Calculated properties

2H-WSe₂ (space group #194), conduction electrons; PBEsol on HSE06 bands with spin–orbit coupling; drift mobility μd at room temperature 200 cm²/Vs; weighted mobility μw at room temperature 420 cm²/Vs; diffusivity D (T = 300 K) 5.2 cm²/s; τm(300 K) 58 fs; acoustic-mode share of the electrical resistance to the nearest 5 per cent 25; conductivity effective mass at room temperature 0.51 m0